Simulation summary

tetragonal CaGaN (P4/mmm, No. 123); r²SCAN-L; unit cell volume (3 atoms): 49.25 Å³